DFT results

According to r2SCAN meta-GGA, the (0001) surface of Zr2N2S (P63/mmc) (ending in half a plane of S over Zr, from the bulk band edges) has a valence band maximum below the vacuum level of 6.33 eV.
According to r2SCAN meta-GGA, the ScVO₂(SeO₃)₂(001) surface (P2₁/c) (outermost layer O₂Se, subsurface O, from the bulk band edges) has a valence band maximum below the vacuum level of 7.20 eV.
At the HSE06 hybrid DFT level, the BiCuW₂O₈(010) surface (P1̄) (outermost layer half a layer of BiCu, subsurface O, from the bulk band edges) shows a valence band maximum below the vacuum level of 4.46 eV.
According to HSE06 hybrid DFT, the SrCd₂Sb₂(101̄1) surface (P3̄m1) (outermost layer Cd, subsurface Sb, from the bulk band edges) has a valence band maximum below the vacuum level of 3.93 eV.
According to HLE16, the BaI₂O₆(110) surface (C2/c) (12.3 Å thick) has a valence band maximum below the vacuum level of 8.26 eV.
At the r2SCAN meta-GGA level, the tetragonal Ru₂Ge₃(100) surface (outermost layer Ge, subsurface 2 Ru, from the bulk band edges) shows a valence band maximum below the vacuum level of 4.58 eV.
According to optB88-vdW, the Cs₂PdHgCl₆(100) surface (I4/mmm) (3.7 Å thick) has a valence band maximum below the vacuum level of 5.58 eV.
At the HSE06 hybrid DFT level, the Ag₂ZnFeF₇ weberite(110) surface (outermost layer half a layer of F, subsurface F and F, from the bulk band edges) shows a valence band maximum below the vacuum level of 7.64 eV.